Calculated properties

At the PBEsol level, Li2MnSiO4 in Fmm2 shows a volume of the unit cell (Z = 4) of 331.3 Å³. According to PBEsol, Li2FeCoO4 in P2/m has a volume of the unit cell (8 atoms) of 66.91 Å³ and a volume per atom of 8.364 Å³.